AgZn5Al in C2/c; r2SCAN; enthalpy of formation 0.1 eV atom⁻¹
Ti5Si in R32; r2SCAN; density 4.58 g/cc; signed distance to the hull of all other phases (positive above) 53 meV atom⁻¹; cohesive energy 4.99 eV atom⁻¹; density of states at the Fermi level 0.73 per eV per atom
NaLuBeSe3 in Cmcm; r2SCAN; E_above_hull 79 meV atom⁻¹; cohesive energy 4.32 eV atom⁻¹; density 5.32 g/cc
BaAl2Te2Se2 in Cccm, electrons; HSE06 + spin-orbit coupling; S (300 K, doping 1e+18 cm⁻³) -383 uV/K; S (300 K, doping 1e+19 cm⁻³) -194 uV/K; S (300 K, doping 1e+20 cm⁻³) -61 uV/K; S (300 K, doping 1e+21 cm⁻³) -38 uV/K
Fe2CoAl in Immm; r2SCAN; average volume per atom 12 Å^3/atom
KErW (KErW2O8) in C2/c; r2SCAN; 2p orbital population per O atom (occupied states) 4.8; occupied O 2p band center relative to the valence band maximum -2.04 eV
LaZnAl in C2/m; r2SCAN; net magnetic moment μ 0.0 μ_B/atom
Mn3RhP2 in Pmc21; r2SCAN; elastic modulus c44 54.3 GPa; elastic modulus c55 64.4 GPa; elastic modulus c66 55.4 GPa
ordered K0.8Na0.2I in R-3m; r2SCAN+rVV10; average volume per atom 41 Å^3/atom
NaBaLaBr6 in P-31c; r2SCAN+rVV10; Ba quadrupolar coupling constant CQ (absolute value) 7.63 MHz; highest nuclear quadrupole resonance frequency of barium 3.81 MHz; zz component of the La electric-field-gradient tensor in its principal axis system 0.53 ×10²¹ V/m²; lanthanum electric field gradient (EFG) asymmetry parameter 0.00; La quadrupolar coupling constant CQ (absolute value) 2.64 MHz; highest nuclear quadrupole resonance frequency of lanthanum 0.566 MHz
Hg2In3TiCl6 in C2/m; r2SCAN+U+rVV10; enthalpy of formation -1.0 eV atom⁻¹
Fr4KLiGa2F12 in R-3m; r2SCAN; 2p orbital population per F atom (occupied states) 5.7; occupied F 2p band center relative to the valence band maximum -0.96 eV
InPS2 in R-3m; MACE-MPA-0 (machine-learned potential); compression modulus 61 GPa
Hf2Co2Ir2ZnIn in P-4m2; r2SCAN; nearest-neighbour Co–Zn distance 2.69 Å; nearest-neighbour Hf–Co distance 2.69 Å; nearest-neighbour Hf–Ir distance 2.70 Å; nearest-neighbour Ir–In distance 2.75 Å
rock-salt hafnium(IV) carbide, (100) facet; RPBE; RPBE E_ads(N2, molecular) -0.08 eV
Al2CS in I-42d; HSE06; average volume per atom 15 Å^3/atom
NaSn2 in C2/m; HSE06; theoretical energy band gap 0.1 eV
rhenium (10-10)/praseodymium oxytelluride (103) Schottky contact; r2SCAN+rVV10 with HSE06 band edges (remark: this method failed a lab check: a barrier's change between two metals on one substrate; 4f levels left out); electron barrier height 0.881 eV; hole barrier height 1.37 eV
PuCoAl in P-62m, In substituting for Al, 16.7% In; PBEsol+SOC (remark: doubtful); density of electronic states g(E) within roughly 0.4 eV on either side of the Fermi level 1.931 states/eV per atom; net spin magnetic moment per cell 24.11 Bohr magnetons; largest atomic spin magnetic moment 4.329 Bohr magnetons; magnitude of the largest atomic orbital magnetic moment 2.437 Bohr magnetons
bixbyite diindium trioxide, fluorine-molybdenum pair (F_i–Mo_In); r2SCAN (remark: Mo_In–F_i(+2) is lower with its parts further apart); charge-state transition level (2+/1+) referenced to the VBM 1.34 eV
Sc5Ga2Te in I4/mcm; r2SCAN; logarithmic volume derivative of the magnetic moment 0.28; bulk modulus B 75.2 GPa
Ba2InF7 in P21/c; r2SCAN; 2p orbital population per F atom (occupied states) 5.7; occupied F 2p band center relative to the valence band maximum -1.04 eV
ZrMnIr in Imma, (011) surface, ending in 0.75 Zr (out of Zr) over Ir and, on the other side, ending in 0.25 Zr (out of Zr) over Mn2Ir; r2SCAN; avg. surface energy γs 2.37 J/m^2; mean surface stress (fxx + fyy)/2 (tension positive) 1.4 N/m
HgSbTe2 in Amm2; HSE06 (remark: doubtful: it includes the strain energy of another functional's geometry); enthalpy of formation 0.0 eV atom⁻¹
Ba2CaSe3 in P-3m1; r2SCAN + spin-orbit coupling; depth of the split-off band below the valence-band maximum 0.40 eV; spin-orbit-induced spin splitting in the valence band 0.00 meV; spin-splitting parameter α of the valence band 0.00 eV Å; conduction-band spin splitting 0.00 meV; spin-splitting coefficient α for conduction electrons 0.00 eV Å
NaPbScF6 in P-31c; r2SCAN; zz component of the Sc electric-field-gradient tensor in its principal axis system 1.01 ×10²¹ V/m²; scandium electric field gradient (EFG) asymmetry parameter 0.00; Sc quadrupolar coupling constant CQ (absolute value) 5.38 MHz; highest nuclear quadrupole resonance frequency of scandium 1.15 MHz; zz component of the F electric-field-gradient tensor in its principal axis system 3.70 ×10²¹ V/m²; fluorine electric field gradient (EFG) asymmetry parameter 0.57
BaAl2SiSe6 in P1, -1.2% biaxial strain in the (010) plane; PBEsol (remark: without LO-TO splitting); highest-frequency Γ mode without LO–TO splitting 434 cm^-1
Rb2ZrBr4F2 in C2/m; r2SCAN+rVV10; nearest-neighbour Zr–F distance 1.98 Å; nearest-neighbour Zr–Br distance 2.64 Å; nearest-neighbour Rb–F distance 2.97 Å
Ag2MgCl2Br2 in Cmmm; PBEsol; compression modulus 36 GPa
aluminum diboride (10-12) grown on NbGa3 (001); r2SCAN+rVV10; ideal work of separation 2.69 J/m^2; shortest interatomic distance across the interface 2.18 Å; work function of AlB2 minus that of NbGa3 0.544 eV
ordered Hf0.25Zr0.75S2 in P2/m, sheet, thickness 1 layer; HSE06+BSE; ground-state direct-exciton binding energy 0.621 eV
V2Te3 in C2/m, (20-1) facet, Te termination above Te and Te, from the bulk band edges; HSE06; E_vac − E_VBM 5.1 eV